Simulation summary

| Crystal | Space group | System | experiment | Method | Lattice specific heat at 298 K in the harmonic approximation (r2SCAN) [J/(mol K)] |
|---|---|---|---|---|---|
| tetragonal LiBO₂ | - | - | LiBO2 (P21/c): heat capacity = 59.8 J/(mol K) (298.15 K) | r2SCAN, harmonic, at constant volume | 53.2 |
| Cl6 Er1 Na3 | Fddd | - | - | r2SCAN+rVV10, harmonic, at constant volume | 237 |
| KRhTe2 | P-3m1 | element: Te | - | r2SCAN+rVV10, harmonic, at constant volume | 96.0 |
| Au1 N1 Th1 | P4/nmm | - | - | r2SCAN, harmonic, at constant volume | 66.0 |
| Cu2 Ge1 S4 Sr1 | I4̄2m | element: Cu | - | r2SCAN, harmonic, at constant volume | 183.2 |
| Ba1 Cs2 Na2 Sb2 | R3̄m | element: Ba | - | r2SCAN+rVV10, harmonic, at constant volume | 171.5 |
| xenotime YPO₄ | I4₁/amd | - | heat capacity = 103.81 J/(mol K) (298 K) | r2SCAN, harmonic, at constant volume | 98.4 |
| Be2 N2 O1 Si1 | Cmc2₁ | - | - | r2SCAN, harmonic, at constant volume | 76.2 |
| Lu1 Pt1 | Pm3̄m | - | - | r2SCAN, harmonic, at constant volume | 49.2 |
| Ba3 Lu2 O6 | R3̄c | element: Lu | - | r2SCAN, harmonic, at constant volume | 240 |
| In4 Na3 Te8 | P422 | element: Na, at: M | - | r2SCAN+rVV10, harmonic, at constant volume | 366 |
| Si1 Tc1 Ti1 | P6̄2m | - | - | r2SCAN, harmonic, at constant volume | 64.2 |